Calculated properties

| Compound | Symmetry | Theory | Remark | Result |
|---|---|---|---|---|
| tin(IV) oxide | P6222 | PBE | - | unit cell volume (Z = 3) 209.5 Å³; volume per atom 23.28 Å³ |
| LiCa2AgAs2 | Pmc21 | r²SCAN | - | volume of the conventional unit cell (Z = 2) 252.6 Å³; volume per atom 21.05 Å³ |
| Hf3PN | Cmcm | PBEsol | - | conventional cell volume (Z = 4) 300.8 Å³; volume per atom 15.04 Å³ |
| cubic indium mononitride | - | PBE | - | cell volume 128.9 Å³; number of formula units Z 4 |
| Nb4AsP3 | P1 | PBE | - | volume of the unit cell 262.8 Å³; number of formula units Z 2 |
| Pb4SnS2Se3 | R3m | PET-OMat-S (machine-learned potential) | - | unit cell volume (hexagonal axes) 851.3 Å³; number of atoms in the cell 30; volume per atom 28.38 Å³ |
| Zn2PN3 | Cmc21 | PBEsol | - | unit cell volume (24 atoms) 249.1 Å³ |
| Sr2TiNbO6 | P4/mmm | LDA | - | volume of the conventional unit cell 121.4 Å³; number of atoms in the cell 10 |
| Lu2Ni3B2C4 | Cmmm | PBE | - | conventional cell volume (Z = 2) 208.8 Å³ |
| Tl2ScPuS4 | P2/m | r2SCAN+rVV10 | - | volume of the unit cell 199.1 Å³; number of atoms in the cell 8 |
| Hf2RuRh | P4/mmm | BLYP | - | unit cell volume (Z = 1) 71.84 Å³ |
| Mo2NiCo | P4/mmm | vdW-DF-cx | doubtful | unit-cell volume (4 atoms) 50.86 Å³ |
| Zr3Si3N8 | R-3m | optB86b-vdW | - | unit cell volume (hexagonal axes) 461.3 Å³; number of atoms in the cell 42 |
| CrMo2Rh6Pt3 | C2/m | SevenNet-0 (machine-learned potential) | - | unit cell volume 351.2 Å³; number of formula units Z 2 |
| Sc2Se2Te | Cm | r2SCAN+rVV10 | - | unit cell volume (Z = 2) 257.8 Å³ |
| CuPdO2 | Pmmm | r²SCAN | - | unit-cell volume 46.68 Å³; number of atoms in the cell 4; volume per atom 11.67 Å³ |
| manganese diphosphide | P6/mmm | PBEsol | not the ground state | cell volume V 38.85 Å³; number of atoms in the cell 3 |
| β-gallium sesquioxide | C2/m | revPBE+D3(BJ) | - | unit cell volume 217.7 Å³; number of formula units Z 4 |
| W2F5 | Imma | PBEsol | doubtful: the cells may be in different spin or electronic states, so their differences needn't come from the stated change | cell volume (Z = 4) 496.0 Å³ |
| Sc2ZnIn | P4/mmm | PBEsol | - | cell volume (Z = 1) 78.97 Å³ |
| inverse Heusler Mn2FeAl | - | PBEsol | doubtful | unit cell volume (Z = 4) 180.5 Å³ |
| RbKHgTe | F-43m | LDA | - | volume of the unit cell (Z = 4) 536.8 Å³ |
| half-Heusler lithium zinc phosphide | - | HSE06 | - | unit cell volume 188.5 Å³; number of formula units Z 4 |
| FeNiSb | P-62m | WC | not the ground state | cell volume V (9 atoms) 131.2 Å³ |
| CsCuCl2 | Cmcm | PBEsol | - | unit cell volume 411.4 Å³; number of atoms in the cell 16 |
| Cd2Ge2AsP3 | C2 | vdW-DF-cx | - | volume of the conventional unit cell 374.4 Å³; number of atoms in the cell 16; volume per atom 23.40 Å³ |
| Hf3Zn2Sn | P4/mmm | r²SCAN | - | unit-cell volume 114.1 Å³; number of formula units Z 1 |
| ZnZr2N | R-3m | PBEsol | - | conventional cell volume (hexagonal axes) 188.5 Å³; number of formula units Z 3 |
| tetraboron carbide | Cm | MS2 | - | conventional cell volume 215.1 Å³; number of formula units Z 6 |
| Sc2Zr4Ru3Pd3 | P-3m1 | r²SCAN | - | cell volume 211.8 Å³; number of atoms in the cell 12 |
| VMo2S4 | C2/m | MS-PBEl | - | volume of the conventional unit cell (14 atoms) 232.0 Å³ |
| WBC | P-6m2 | r²SCAN | - | unit cell volume (Z = 1) 27.46 Å³; volume per atom 9.153 Å³ |